First-principles data

GGA-PBEsol gives H2RhSc (P4/mmm) a coherence length without defects of 283 nm, a product of λ and the phonons' mean square energy of 1467 meV², a spread of the superconducting gap over the Fermi surface of 64 %, a London penetration depth without defects of 44 nm and a logarithmic mean energy of the phonons that couple of 25.3 meV.
GGA-PBEsol gives SrPt3As (P4mm) a coherence length without defects of 47 nm, a product of λ and the phonons' mean square energy of 140 meV², a spread of the superconducting gap over the Fermi surface of 68 %, a London penetration depth without defects of 60 nm and a logarithmic mean energy of the phonons that couple of 9.0 meV.
GGA-PBEsol gives ScTe4 (P4/mcc) a coherence length without defects of 1867 nm, a product of λ and the phonons' mean square energy of 79 meV², a London penetration depth without defects of 73 nm and a logarithmic mean energy of the phonons that couple of 10.8 meV.
GGA-PBEsol gives Rh3Pb2Se2 (R-3m) a coherence length without defects of 682 nm, a product of λ and the phonons' mean square energy of 98 meV², a London penetration depth without defects of 84 nm and a logarithmic mean energy of the phonons that couple of 10.8 meV.